Computed values

When Ba3Cu2Au4 in C2/m is calculated with r2SCAN meta-GGA, the C44 is 21.3 GPa, the C55 is 19.3 GPa, the C66 is 21.9 GPa, the C15 is -7.4 GPa, the C25 is -7.7 GPa and the C35 is -7.1 GPa.
We ran r2SCAN+U+rVV10 on Al2TiCl8 in P21/c and found that its C44 is 5.3 GPa, its C55 is 8.0 GPa, its C66 is 8.5 GPa, its C15 is 2.0 GPa, its C25 is 1.7 GPa and its C35 is -0.9 GPa.
We ran r2SCAN meta-GGA on brezinaite (Cr3S4) in C2/m and found that its C11 is 127 GPa, its C12 is 30.7 GPa, its C13 is 43.2 GPa, its C22 is 171 GPa, its C23 is 48.7 GPa and its C33 is 143 GPa.
When VCrRu in Amm2 is calculated with r2SCAN meta-GGA, the C11 is 356 GPa, the C12 is 102 GPa, the C13 is 105 GPa, the C22 is 346 GPa, the C23 is 120 GPa and the C33 is 335 GPa.
When La2Au3Sn in Pmm2 is calculated with r2SCAN meta-GGA, the C11 is 81.9 GPa, the C12 is 56.5 GPa, the C13 is 46.0 GPa, the C22 is 155 GPa, the C23 is 88.3 GPa and the C33 is 145 GPa.
We ran r2SCAN meta-GGA on AgGaSeS in Cc and found that its C11 is 93.8 GPa, its C12 is 39.2 GPa, its C13 is 51.4 GPa, its C22 is 97.0 GPa, its C23 is 54.3 GPa and its C33 is 70.5 GPa.
When Ca2Cu3AuAl4 in P-4m2 is calculated with r2SCAN meta-GGA, the C11 is 122 GPa, the C12 is 44.9 GPa, the C13 is 66.1 GPa, the C33 is 119 GPa, the C44 is 34.1 GPa and the C66 is 33.7 GPa.
When BaZrSi2O7 in C2 is calculated with r2SCAN meta-GGA, the C46 is 25.6 GPa.